DFT results

Crystal & Symmetry & Functional & Unit-cell volume [Å³] & Number of atoms in the cell \\
\hline
Heusler CuAuZn2 & Fm-3m & PBE & 235.4 & 16 \\